zinc-blende copper iodide, using the r2SCAN-rVV10 relaxed structure by r2SCANh => calculated lowest direct bandgap 2.53 eV [experiment: band gap = 2.95 eV (298 K)]
LiTl(NO3)2 (C2/c, #15) by r²SCAN => calculated lowest direct bandgap 3.65 eV, calculated E_g (with SOC) 3.47 eV
Li2CeSc2Se6 (C2/m) by HSE => calculated lowest direct bandgap 1.98 eV, calculated E_g (with SOC) 1.76 eV
NaCaO(OH) (Cmcm, #63) by HSE => calculated lowest direct bandgap 3.82 eV
BaLaAuTeS2 (Cmcm, #63) by r2SCAN+rVV10 => calculated lowest direct bandgap 1.33 eV, calculated E_g (with SOC) 1.28 eV
NaPb2InCl8 (P2/m, #10) by r2SCAN+rVV10 => calculated lowest direct bandgap 3.13 eV, calculated E_g (with SOC) 2.88 eV
NaInI2 (R3m, #160) by r2SCAN+rVV10 => calculated lowest direct bandgap 2.89 eV, calculated E_g (with SOC) 2.10 eV
TlBaF5 (R-3, #148) by HSE => calculated lowest direct bandgap 4.32 eV
AgInGe2O6 (C2/c) by HSE => calculated lowest direct bandgap 1.93 eV, calculated E_g (with SOC) 1.74 eV
NaSrHfSbO6 (F-43m, #216) by r²SCAN => calculated lowest direct bandgap 4.45 eV, calculated E_g (with SOC) 4.45 eV
YAgSnS4 (Imma, #74) by HSE => calculated lowest direct bandgap 0.90 eV, calculated E_g (with SOC) 0.89 eV, calculated E_g^dir (with SOC) 0.89 eV
Mg2TaO4 (P3m1, #156) by r²SCAN => calculated lowest direct bandgap 0.73 eV
NiGaAlO4 (Imma, #74) by GW (G₀W₀@r2SCAN) => calculated lowest direct bandgap 3.80 eV, calculated E_g (with SOC) 3.79 eV, quasiparticle weight at the valence band maximum 0.71, Z_CBM 0.83
Cs2SnI4 (I4/mmm, #139) by HSE => calculated lowest direct bandgap 1.17 eV, calculated E_g (with SOC) 0.94 eV, calculated E_g^dir (with SOC) 0.94 eV
Rh2TeO6 (P4_2/mnm, #136) by HSE => calculated lowest direct bandgap 1.71 eV, calculated E_g (with SOC) 1.50 eV, calculated E_g^dir (with SOC) 1.75 eV
Rb5Ti3ON5 (Ima2) by r2SCANh => calculated lowest direct bandgap 2.98 eV, crystallographic density D_x 3.78 g/cc, energy above the convex hull of competing phases 27 meV/atom